Q: What does r2SCAN give for B2 SY?
A: The total magnetic moment per formula unit is 0.7 μB.

Q: What does BLYP give for GaY (space group #63)?
A: The net magnetic moment is 0.00 μB/formula unit.

Q: What does r2SCAN+U give for Cs5Co2O6(O2) (space group Immm)?
A: The net magnetic moment is 0.00 μB/formula unit.

Q: What does r2SCAN+D4 give for PtAu4H (space group R-3m)?
A: The magnetic moment is 0.00 μB per formula unit.